DFT results

Calculations on YRh2B2C (space group Fmmm) with PBEsol+DMFT yield a linear specific heat coefficient γ of 4.326 mJ/(mol K²).